First-principles data

Formula	Space group	Functional	Absorption cross section per particle volume (C_abs/V) for a small sphere immersed in water, 400 to 700 nm [μm²/μm³]	Absorption cross section per particle volume (C_abs/V) for a small sphere immersed in water, 700 to 1350 nm [μm²/μm³]
LuB2C	Pbam	r2SCAN	24	8.9